First-principles data

[r2SCAN] tetragonal NpCr2Si2C (P4/mmm): sizes of spin moments (with spin-orbit coupling, Np) = 3.12 μB, sizes of spin moments (with spin-orbit coupling, Cr) = 1.56 μB, sizes of spin moments (with spin-orbit coupling, C) = 0.23 μB, net spin moment (with spin-orbit coupling) = 7.00 μB per formula unit
[r2SCAN] Hf6Fe2N (P21/c): sizes of spin moments (with spin-orbit coupling, Fe) = 1.24 μB
[r2SCAN] NpTaO4 (P2/c): sizes of spin moments (with spin-orbit coupling, Np) = 3.24 μB
[r2SCAN] Li3MnU2Se6 (C2/m): sizes of spin moments (with spin-orbit coupling, Mn) = 4.46 μB, sizes of spin moments (with spin-orbit coupling, U) = 2.17 μB